DFT results

We ran r²SCAN+U ΔSCF, scaled to measurement on CaMgW2O8 (P21/c) and found that its position of the lowest-energy 4f-5d absorption band of trivalent cerium is 3.40 eV.